At the r²SCAN level, the (Nb_W + Cl_S) complex in 2H-WS2 shows a lowest energy found relative to the nearest pair (charge 0, 3.96 Å apart) of 0.33 eV, a lowest energy found relative to the nearest pair (charge 0, 4.6 Å apart) of 0.56 eV and a lowest energy found relative to the nearest pair (charge 0, 5.06 Å apart) of 0.35 eV.
According to r²SCAN, Al on Zn's site next to Cl on O's site in wurtzite ZnO (P63mc) has a lowest energy found relative to the nearest pair (charge +2, 3.23 Å apart) of -0.43 eV, a lowest energy found relative to the nearest pair (charge +2, 3.79 Å apart) of -0.58 eV and a lowest energy found relative to the nearest pair (charge +2, 4.57 Å apart) of -0.63 eV.